| crystal | symmetry | method | result |
|---|---|---|---|
| Y2Co2In | Cmmm | r²SCAN | elastic constant (C44) 44.9 GPa; elastic constant (C55) 50.7 GPa; elastic constant (C66) 52.1 GPa |
| Fe₄TiY | F4̄3m | r²SCAN | elastic constant (C11) 194 GPa; elastic constant (C12) 81.4 GPa; elastic constant (C44) 74.9 GPa |